First-principles data

formula	space group	functional	remark	result
CsInO	P3121	r2SCAN+rVV10	-	cell volume V 273.7 Å³; number of formula units Z 3
NbTcRhGa	F-43m	DFT (r2SCAN)	-	cell volume V 237.6 Å³; number of atoms in the cell 16
Y2Ru2Ga	Immm	DFT (r2SCAN)	-	cell volume V (10 atoms) 199.8 Å³; volume per atom 19.98 Å³
ordered Ta0.5Nb0.5Ti3Si4	Fmmm	revPBE	-	cell volume V (64 atoms) 977.9 Å³
Ag3Bi	Pmmn	r2SCAN-L	-	cell volume V (8 atoms) 168.7 Å³
TiSTe	P-3m1	r2SCAN+rVV10+SOC	-	cell volume V (6 atoms) 137.2 Å³; volume per atom 22.87 Å³
CuInSn2SiN4	P21/c	r2SCAN+rVV10	-	cell volume V (36 atoms) 526.3 Å³
Al3BN2P2	P-4m2	DFT (r2SCAN)	-	cell volume V 102.8 Å³; number of atoms in the cell 8
BaPd5Ga2	Immm	DFT (r2SCAN)	-	cell volume V 296.5 Å³; number of formula units Z 2
KRbNa2S2	P4mm	MS2	-	cell volume V 159.9 Å³; number of formula units Z 1; volume per atom 26.66 Å³
AlN	F-43m	PET-OMAD-S (machine-learned potential)	-	cell volume V 83.97 Å³; number of atoms in the cell 8
Ge3SiO8	Pmmm	DFT (r2SCAN)	-	cell volume V 107.4 Å³; number of formula units Z 1
Rb4HfO4	I-42m	DFT (PBEsol)	-	cell volume V (18 atoms) 520.5 Å³
LaCuInGa2	Imm2	DFT (PBEsol)	-	cell volume V (Z = 2) 201.5 Å³; volume per atom 20.15 Å³
ordered Sc0.5Ga0.25Al0.25N	C2/m	PET-OMat-S (machine-learned potential)	-	cell volume V 165.1 Å³; number of atoms in the cell 16
Ce2N2Cl5	Cmmm	optB88-vdW	doubtful: the cell isn't fully relaxed	cell volume V (18 atoms) 492.8 Å³